First-principles data

C₁₆H₁₂FIO₂S (P1̄) / r2SCAN+rVV10 / absolute value of the nuclear quadrupole coupling constant of iodine: 1771 MHz / I NQR frequency ν_NQR (highest line): 530 MHz / principal component of the electric field gradient at the fluorine site: 27.3 ×10²¹ V/m² / asymmetry parameter of the electric field gradient at F: 0.17
K3Sr2SbO6 (C2/m) / DFT-r2SCAN / absolute value of the nuclear quadrupole coupling constant of antimony: 14.4 MHz / Sb NQR frequency ν_NQR (highest line): 4.12 MHz
BaCuAgAs₂ (barium copper silver arsenide) (I4̄m2) / DFT-r2SCAN / absolute value of the nuclear quadrupole coupling constant of copper: 0.977 MHz / Cu NQR frequency ν_NQR (highest line): 0.489 MHz / principal component of the electric field gradient at the silver site: 0.30 ×10²¹ V/m² / asymmetry parameter of the electric field gradient at Ag: 0.00 / principal component of the electric field gradient at the arsenic site: 22.2 ×10²¹ V/m² / asymmetry parameter of the electric field gradient at As: 0.06
LiMnCrO₄ (lithium manganese chromium oxide) (Imma) / r2SCAN+U / absolute value of the nuclear quadrupole coupling constant of manganese: 23.6 MHz / Mn NQR frequency ν_NQR (highest line): 6.66 MHz / principal component of the electric field gradient at the chromium site: 2.47 ×10²¹ V/m² / asymmetry parameter of the electric field gradient at Cr: 0.54 / absolute value of the nuclear quadrupole coupling constant of chromium: 8.95 MHz / Cr NQR frequency ν_NQR (highest line): 4.68 MHz
Ca2NiIrZn (Imm2) / DFT-r2SCAN / absolute value of the nuclear quadrupole coupling constant of nickel: 13.8 MHz / Ni NQR frequency ν_NQR (highest line): 6.93 MHz / principal component of the electric field gradient at the zinc site: 8.60 ×10²¹ V/m² / asymmetry parameter of the electric field gradient at Zn: 0.66 / absolute value of the nuclear quadrupole coupling constant of zinc: 25.4 MHz / Zn NQR frequency ν_NQR (highest line): 7.09 MHz
intermetallic HfCu₄Be (R3m) / DFT-r2SCAN / absolute value of the nuclear quadrupole coupling constant of beryllium: 0.299 MHz / Be NQR frequency ν_NQR (highest line): 0.150 MHz
intermetallic CuAuGa (P4₂/mmc) / DFT-r2SCAN / absolute value of the nuclear quadrupole coupling constant of gallium: 65.0 MHz / Ga NQR frequency ν_NQR (highest line): 32.8 MHz
MnTiSnO₆ (manganese titanium tin oxide) (P4₂nm) / r2SCAN+U / absolute value of the nuclear quadrupole coupling constant of titanium: 12.4 MHz / Ti NQR frequency ν_NQR (highest line): 2.46 MHz / principal component of the electric field gradient at the tin site: -4.61 ×10²¹ V/m² / asymmetry parameter of the electric field gradient at Sn: 0.76
SrCuMg(PO₄)₂ (P1̄) / r2SCAN+U / absolute value of the nuclear quadrupole coupling constant of copper: 93.1 MHz / Cu NQR frequency ν_NQR (highest line): 46.6 MHz / principal component of the electric field gradient at the magnesium site: -1.56 ×10²¹ V/m² / asymmetry parameter of the electric field gradient at Mg: 0.10 / absolute value of the nuclear quadrupole coupling constant of magnesium: 7.50 MHz / Mg NQR frequency ν_NQR (highest line): 2.25 MHz
RaLaNiRuO₆ (I4̄) / r2SCAN+U / absolute value of the nuclear quadrupole coupling constant of ruthenium: 11.7 MHz / Ru NQR frequency ν_NQR (highest line): 3.50 MHz
intermetallic Ta₄Cr (I4/m) / DFT-r2SCAN / absolute value of the nuclear quadrupole coupling constant of chromium: 3.69 MHz / Cr NQR frequency ν_NQR (highest line): 1.84 MHz
HfTaB₂ (hafnium tantalum boride) (Amm2) / DFT-r2SCAN / absolute value of the nuclear quadrupole coupling constant of tantalum: 866 MHz / Ta NQR frequency ν_NQR (highest line): 184 MHz